Calculated properties

Within SCAN, LiRuF6 in P312 (remark: another spin order may be lower) is found to have a magnetic moment of 3.00 μB/formula unit.
Within r2SCAN, Ta₂BaO₆ in Amm2 is found to have a magnetic moment of 0.00 μB/formula unit.
rutile NbO₂ was studied in r2SCAN, where its magnetic moment equals 0.00 μB/formula unit.
VTl₃O₆ in Cm was studied in r2SCAN+rVV10, where its magnetic moment equals 0.00 μB/formula unit.
Fe₂₂Zn₇O₄₀ in Cm was studied in r2SCAN+U, where its magnetic moment equals 30.00 μB/formula unit.
Ni2TaSi in P21 was studied in r2SCAN, where its magnetic moment equals 0.00 μB/formula unit.
Within r2SCAN+U, MnCs₂O₃ in I2₁2₁2₁ is found to have a magnetic moment of 0.00 μB/formula unit.
SnIn₄S₄ in Pa3̄ was studied in HSEsol, where its magnetic moment equals 0.00 μB/formula unit.